Computed values

Calculations on Ca6RuO8 [#225] with DFT (r2SCAN) yield a field gradient Vzz (Ca) of 3.09 ×10²¹ V/m², a field gradient's asymmetry (Ca) of 0.47, a quadrupole coupling size (Ca) of 3.04 MHz, a highest NQR line (Ca) of 0.637 MHz, a field gradient Vzz (Ru) of 17.1 ×10²¹ V/m² and a field gradient's asymmetry (Ru) of 0.00. Calculations on CaZnAsF [P4/nmm] with PET-MAD-S 1.6 (machine-learned potential) yield an elastic constant C44 of 26.83 GPa, a Poisson's ratio (Hill average) of 0.297, a longitudinal speed of sound in a polycrystal of 4.670 km/s, a transverse speed of sound in a polycrystal of 2.510 km/s and an elastic Debye temperature of 321.9 K. With r2SCAN+rVV10, we obtain for the Sc2O2S(0001) (P63/mmc)/Li3TaO4(001) (C2/c) interface a work of separation of 1.13 J/m², a shortest distance across of 1.98 Å and an interface dipole of 0.01 eV. Calculations on novgorodovaite (Ca2(C2O4)Cl2·2H2O) with DFT (r2SCAN) yield a static dielectric constant of 6. Calculations on CaMgSc4O8 [#160] with DFT (r2SCAN) yield a field gradient Vzz (Ca) of -1.60 ×10²¹ V/m², a field gradient's asymmetry (Ca) of 0.00, a quadrupole coupling size (Ca) of 1.58 MHz, a highest NQR line (Ca) of 0.338 MHz, a field gradient Vzz (Mg) of 0.63 ×10²¹ V/m² and a field gradient's asymmetry (Mg) of 0.00. Calculations on Hg2Al3 [#164] with RPA@r2SCAN yield a formation energy of 0.2 eV per atom. With DFT (r2SCAN), we obtain for B19 WIr [#51] (ε_biax = -1.5% in the (100) plane) a lowest optical phonon at the zone centre (negative if imaginary) of 89.24 cm⁻¹. Calculations on Na2CeUCl8 [#10] with hybrid DFT (HSE06) yield a calculated band gap of 2.5 eV. Calculations on Mg2Au2Zn [#71] with DFT (r2SCAN) yield a resistivity times mean free path along worst axis of 12.9 ×10⁻¹⁶ Ω m². Calculations on FeSi [Pm-3m] (+2% biaxial strain in the (111) plane, other dimensions held) with DFT-PBEsol yield a density of states within about 0.2 eV of the Fermi level of 0.355 states/eV per atom, an energy relative to the unstrained cell of 13.99 meV/atom and a mean in-plane stress, positive in tension of 10.32 GPa. Calculations on an AgCl(100) (Fm-3m)/RuS2(100) (Pa-3) junction with r2SCAN+rVV10 with HSE06 band edges yield a valence offset (film less substrate) of -0.887 eV and a conduction offset (film less substrate) of -0.277 eV. Calculations on Ag5AsSe4 [#1] with hybrid DFT (HSE06) yield a calculated band gap of 1.5 eV. With r2SCAN+rVV10, we obtain for the (010) surface plane of double perovskite Sr2CaWO6 [#14] (remark: perhaps lowered by a distortion) a surface energy of 1.3 J/m². With DFT (LDA), we obtain for the (10-10) surface plane of FeCo3Ni8 [#162] (7.4 Å thick film) (remark: doubtful: it includes the strain energy of another functional's geometry) a surface energy of 3.5 J/m². With r2SCAN+rVV10, we obtain for NbW2Se2S4 [#160] a net magnetic moment of 0.0 μB per atom. Calculations on Sr2ZnSbP [#11] with r2SCAN+rVV10 yield a shear modulus of 21.6 GPa, a Young's modulus of 54.6 GPa, a Poisson ratio of 0.26, a density of 4.40 g/cm³, a hydrostatic bulk modulus of 37.2 GPa and a universal anisotropy index of 1.0. With r2SCAN+rVV10, we obtain for the (20-1) surface plane of TaNi2Te3 [#11] (outermost layer Te, subsurface Te, Ni, TaTe and Ni) a work function of 4.8 eV. Calculations on SrPb2Sn3Te6 [#12] with r2SCAN+rVV10 yield an electrons per atom (filled shells, Pb 6s) of 1.9, a band centre from the valence band top (filled shells, Pb 6s) of -7.87 eV, an electrons per atom (filled shells, Pb 6p) of 1.8, an electrons per atom (filled shells, Sn 5s) of 1.9, a band centre from the valence band top (filled shells, Sn 5s) of -5.91 eV and an electrons per atom (filled shells, Sn 5p) of 1.9. Calculations on MnFeB3 [#63] with DFT (r2SCAN) yield a density of 5.83 g/cm³, an energy above competing phases of 131 meV/atom, a cohesive energy of 5.48 eV/atom and a states at Fermi level of 0.39 per eV per atom. With r2SCAN + SOC, we obtain for electron transport in Cu2MgSiTe3S [#8] a highest power factor over relaxation time (with a coefficient of at least 100 microvolt per K, 300 K) of 4.3 ×10¹⁰ W/(m K² s) and a highest power factor over relaxation time (with a coefficient of at least 100 microvolt per K, 600 K) of 23 ×10¹⁰ W/(m K² s). With r2SCAN+rVV10 with HSE06 band edges, we obtain for a GeSe(100) (Pnma)/CdSe(11-20) (P63mc) junction a valence offset (film less substrate) of 1.04 eV and a conduction offset (film less substrate) of 0.92 eV. Calculations on Cs2Co3NbS4 [#21] with DFT (r2SCAN) yield a formation energy of -0.8 eV per atom. With r2SCAN+rVV10, we obtain for C11H11NO3S [#2] a mean electron effective mass of 8.10 electron masses. Calculations on CoAl/diamond(100) with DFT (r2SCAN) yield an interface energy of 4.43 J/m². Calculations on SrPd2GeP [I4mm] with PET-OMAD-S (machine-learned potential) yield a lowest optical phonon at the zone centre (negative if imaginary) of 80.53 cm⁻¹. Calculations on CaCo2Mn4O12 [#1] with r2SCAN+U+rVV10 yield a calculated layer band gap of 2.45 eV and a calculated layer least direct gap within one spin of 2.59 eV. With DFT-PBEsol, we obtain for NaGaO2 [I-42d] (-2% biaxial strain in the (100) plane) a lowest optical phonon at the zone centre (negative if imaginary) of 148.3 cm⁻¹, a mean electronic relative permittivity of 3.207 and a long-wavelength refractive index (mean over directions) of 1.791. With r2SCAN with HSE06 band edges, we obtain for a C_N center in LaMg2NbN4 [#31] (at (0, 0.14, 0.53), Wyckoff 2a) a unpaired electrons (charge +3) of 0.00, a unpaired electrons (charge 0) of 1 and a unpaired electrons (charge -1) of 0.00. With hybrid DFT (HSE06), we obtain for YLiGa [#194] (under an applied pressure of 4 GPa) a density of states within about 0.2 eV of the Fermi level of 0.771 states/eV per atom. Calculations on a-Ni75Cu17Si8 with DFT (r2SCAN) (remark: a learned potential made the glass; some cells are partly ordered) yield a density of 8.66 g/cm³. Calculations on ZnV2O6 [Pbcn] with DFT (r2SCAN) yield an electron Frohlich coupling of 3.53, an electron polaron binding of 265 meV and a mean longitudinal polar phonon of 72 meV. Calculations on YAg2Sb2 [#63] with DFT (r2SCAN) yield a unscreened plasma energy of free electrons of 4.58 eV, a least unscreened plasma energy over polarisations of 2.77 eV, a lowest plasmon of 13.12 eV, a sunlight absorbed by an opaque piece of 43 %, a daylight through a 10 nm film of 30 % and a width of hyperbolic range of 0.00 eV.